Compound, Space group, Case, Method, Result
LaCu2NiFe4O12, Immm, -, r²SCAN+U, V/N 10 A^3/atom
Li3AlMo2O6(AsO4)2, P-1, -, DFT-r2SCAN, formation energy relative to the convex hull 2 meV atom⁻¹; cohesive energy per atom 5.06 eV/atom; D_calc 4.16 g cm⁻³
trigonal NaGeO6I, P312, (0001)-plane biaxial strain: -2%, DFT-PBEsol, V/N 12 A^3/atom
O1-nickel(IV) oxide, P-3m1, -, r²SCAN+U+rVV10 and r²SCAN+U, electron Fröhlich parameter αe 0.264; Eb (electron polaron) 22 meV; electron polaron mass 0.89 m_e; Fröhlich electron-phonon coupling parameter for holes 0.476; hole polaron stabilization energy 40 meV; polaron-renormalised hole mass 2.7 m_e